DFT results

## Ti5VC6 (C2/m)
r2SCAN results
⟨d⟩ from the Ti site to its 6 NNs: 2.156 Å